Calculations on Be2Ge2P3Bi [C2] with r2SCAN meta-GGA yield a conventional cell volume (16 atoms) of 315.0 Å³ and a volume per atom of 19.69 Å³.

With SevenNet-l3i5 (machine-learned potential), we obtain for CrIr2Ni9 [P4/mmm, no. 123] a unit-cell volume of 136.9 Å³ and a number of atoms in the cell of 12.

With vdW-DF3-opt2, we obtain for SrZrO3 [Pnma] a volume of the unit cell (20 atoms) of 277.0 Å³ and a volume per atom of 13.85 Å³.

Calculations on BaAg2GeS4 [I222] with r2SCAN+rVV10 yield a cell volume V (Z = 2) of 373.1 Å³.

With r2SCAN+U, we obtain for CoFe2V3(PO4)6 [P1, no. 1] a volume of the conventional unit cell (36 atoms) of 430.6 Å³.

With r2SCAN+rVV10, we obtain for LiAlHO [Pm] a volume of the conventional unit cell of 93.76 Å³, a number of formula units Z of 2 and a volume per atom of 11.72 Å³.

Calculations on InAl4N2As3 [R3m] with r2SCAN meta-GGA yield a unit cell volume (hexagonal axes) of 555.9 Å³ and a number of formula units Z of 3.

Calculations on KBaNb2O6 [P4/mmm, no. 123] with r2SCAN meta-GGA yield a volume of the conventional unit cell (Z = 1) of 132.9 Å³.

Calculations on CoAl4 [R-3m] with HSE06 hybrid DFT yield a unit cell volume (hexagonal axes, 15 atoms) of 222.7 Å³.

Calculations on A15 Mo3Ir with r2SCAN meta-GGA yield a unit cell volume (Z = 2) of 123.0 Å³.

Calculations on ordered ZrS0.5Se0.5Te [P3m1, no. 156] with r2SCAN+D3(BJ)-ATM yield a unit-cell volume of 166.7 Å³ and a number of atoms in the cell of 6.

Calculations on SrPdH6 [R-3m, no. 166] with MACE-MPA-0+D3(BJ) (machine-learned potential) yield a cell volume V (hexagonal axes) of 236.8 Å³, a number of formula units Z of 3 and a volume per atom of 9.865 Å³.

Calculations on Mg6SSe2Te3 [Pm] with DFT (PBEsol) yield a unit-cell volume of 345.4 Å³, a number of atoms in the cell of 12 and a volume per atom of 28.78 Å³.

Calculations on GaAl2PAs2 [Imm2] with PET-OMat-S+D3(BJ) (machine-learned potential) yield a volume of the unit cell of 262.8 Å³ and a number of atoms in the cell of 12.

With DFT (PBEsol), we obtain for Cu2ZnSnSe4 [Fmm2, no. 42] a volume of the conventional unit cell of 727.4 Å³ and a number of formula units Z of 4.

With optB88-vdW, we obtain for PtRhCu2 [Cmmm] a unit cell volume (Z = 2) of 110.2 Å³.

Calculations on Pb2Cd3SeTe4 [I4mm, no. 107] with DFT (PBEsol) yield a volume of the unit cell of 575.5 Å³ and a number of formula units Z of 2.

With r2SCAN meta-GGA, we obtain for Y2PdGe [Amm2, no. 38] a unit cell volume of 182.9 Å³, a number of atoms in the cell of 8 and a volume per atom of 22.86 Å³.

Calculations on Sr12Zn2Co6O25 [C2/m, no. 12] with r2SCAN+U yield a volume of the conventional unit cell of 1193 Å³ and a number of formula units Z of 2.

With DFT (PBEsol), we obtain for Sr2Cu3O4Br2 [I4/mmm, no. 139] a cell volume (22 atoms) of 396.7 Å³.

Calculations on MoRu3Al2 [P4/mmm] with PET-OMAD-S (machine-learned potential) yield a cell volume V (Z = 1) of 81.42 Å³ and a volume per atom of 13.57 Å³.

With r2SCAN meta-GGA, we obtain for Ba2ZnMoO6 [Fm-3m, no. 225] a cell volume V (40 atoms) of 534.9 Å³.

With r2SCAN meta-GGA, we obtain for LaPtSb [F-43m, no. 216] a cell volume V of 319.9 Å³, a number of atoms in the cell of 12 and a volume per atom of 26.66 Å³.

With r2SCAN meta-GGA, we obtain for LuInOSe2 [P4/nmm, no. 129] a conventional cell volume of 206.5 Å³, a number of atoms in the cell of 10 and a volume per atom of 20.65 Å³.